Crystal  Symmetry  System  Functional  Result
Ni2RuIr  Cm  -  r²SCAN  field gradient Vzz (Ru) -1.51 ×10²¹ V/m²; field gradient's asymmetry (Ru) 0.57; quadrupole coupling size (Ru) 16.8 MHz; highest NQR line (Ru) 4.77 MHz
Ba4RhAuZn2  P-6m2  -  r²SCAN  highest phonon energy 21 meV
BiCuTe2  P3m1  temperature: 300, bands: hse06, carriers: holes, doping: 19  strained cells' levels (r²SCAN, without spin-orbit coupling)  holes' deformation potential 2.1 eV
MgBe3Te4  Pm  -  r²SCAN+rVV10  net moment 0.00 μB per atom